With DFT (r2SCAN), we obtain for Ir5HgPb2Sn4 in P-3m1 a density of 13.33 g/cm³, a cohesive energy of 4.63 eV/atom and a states at Fermi level of 0.447 per eV per atom.
With DFT (r2SCAN), we obtain for CaYCuSe3 in Cmcm, #63 a mean Bader basin volume (Ca) of 14.5 Å³, a mean Bader basin volume (Y) of 14.8 Å³, a mean Bader basin volume (Cu) of 14.4 Å³ and a mean Bader basin volume (Se) of 32.0 Å³.
Calculations on Sc8Co2Bi in C2/m, #12 with DFT (r2SCAN) yield a largest spin moment within a sphere of 0.93 μB.
With r2SCAN+rVV10, we obtain for C14H10O2 in P-1 an energy of formation of -0.13 eV per atom.